Calculated properties

Cs2Ca2AsSb (P4mm) by LDA => unit cell volume 222.9 Å³, number of formula units Z 1
CaMgSe2 (#115) by PBEsol => unit cell volume (Z = 1) 120.4 Å³